SnAuSr in P-6m2, #187 was studied in r²SCAN, where its dNN(Au–Sn) equals 2.79 Å and its dNN(Sr–Au) equals 3.45 Å.

Within r²SCAN, Na3K3N2O8 in Pbcn, #60 is found to have an electron effective mass along b of 0.46 m0, an electron effective mass along a of 0.55 m0 and an electron mass parallel to the c-axis of 0.56 m0.

Ga2Rh in Cmcm, #63 was studied in r²SCAN, where its Bader partial charge averaged over Rh sites equals -0.85 e and its Bader partial charge averaged over Ga sites equals 0.42 e.

Within r2SCAN+rVV10, AsS2 in P-1, #2 is found to have a hole effective mass at 19° from the normal to the bc plane of 0.34 m0, an effective hole mass along a direction tilted 19° from the c axis of 0.96 m0 and a hole effective mass mh* at 3° from the b* axis of 10 m0.